When Ge3MoN3 (space group P63/mmc, No. 194) is calculated with r2SCAN, the E_f is 0.25 eV atom⁻¹.

When Li4BiScO6 (space group C2, No. 5) is calculated with r2SCAN, the E_f is -2.18 eV atom⁻¹.

We ran MACE-MPA-0 (machine-learned potential) on ordered Mg0.75Zn0.125Cd0.125Rh (space group Cmmm, No. 65) and found that its E_f is -0.42 eV atom⁻¹.

We ran PET-MAD-S 1.6+D3(BJ) (machine-learned potential) on rocksaline MgMoN2 and found that its E_f is -1.17 eV atom⁻¹.

We ran HSE06 on MgCuInTe3 (space group Cm) (remark: doubtful: it includes the strain energy of another functional's geometry) and found that its E_f is -0.61 eV atom⁻¹.

We ran r2SCAN on Cu3Zn2Al2 (space group R-3m) and found that its E_f is -0.15 eV atom⁻¹.

We ran r2SCAN on NaLi2AsS4 (space group Pmn21, No. 31) and found that its E_f is -0.95 eV atom⁻¹.

When CaAl2Se4 (space group I-4, No. 82) is calculated with r2SCAN, the E_f is -1.36 eV atom⁻¹.

We ran LDA on ordered BaMg0.5Cd0.5Ga3 (space group C222, No. 21) and found that its E_f is -0.43 eV atom⁻¹.

We ran WC on CuGaSiTe4 (space group I-4, No. 82) (remark: doubtful: it includes the strain energy of another functional's geometry) and found that its E_f is -0.14 eV atom⁻¹.

When Al4N2AsSb (space group P3m1, No. 156) is calculated with MACE-MPA-0 (machine-learned potential), the E_f is -0.54 eV atom⁻¹.

We ran r2SCAN+D4 on orthorhombic Ruddlesden–Popper La-4310 (space group Cmce, No. 64) and found that its E_f is -2.74 eV atom⁻¹.

We ran r2SCAN on GdCmV2O8 (space group I-4m2, No. 119) and found that its E_f is -3.21 eV atom⁻¹.

When Sc2Ni3Ge4 (space group Cmce, No. 64) is calculated with r2SCAN, the E_f is -0.60 eV atom⁻¹.

We ran SevenNet-l3i5 (machine-learned potential) on SrAuGa3 (space group I4mm, No. 107) and found that its E_f is -0.53 eV atom⁻¹.

We ran r2SCAN on HfNb3BiS (space group P4mm, No. 99) and found that its E_f is -0.57 eV atom⁻¹.

We ran r2SCAN+D3(BJ) on Ca2AgMg (space group P21/m, No. 11) and found that its E_f is -0.15 eV atom⁻¹.

We ran r2SCAN on Tl4Cu3F10 (space group I4/mmm) and found that its E_f is -1.89 eV atom⁻¹.

When β-dialuminium titanium pentaoxide is calculated with LDA, the E_f is -3.44 eV atom⁻¹. As measured, it has a formation enthalpy of -629.9 kcal/mol (298 K).

We ran r2SCAN+rVV10 on Ba2Y3Se6 (space group C2/m) and found that its E_f is -2.26 eV atom⁻¹.

We ran HSE06 on La3NiAl5 (space group P-62m, No. 189) and found that its E_f is -0.52 eV atom⁻¹.

When Rb4AgZn3F12 (space group Im-3m, No. 229) is calculated with r2SCAN, the E_f is -2.61 eV atom⁻¹.

We ran PBEsol on SrZnIn2Sn (space group I4mm, No. 107) and found that its E_f is -0.34 eV atom⁻¹.

When ordered Mg0.5Zn0.5In (space group R3m, No. 160) is calculated with r2SCAN, the E_f is 0.02 eV atom⁻¹.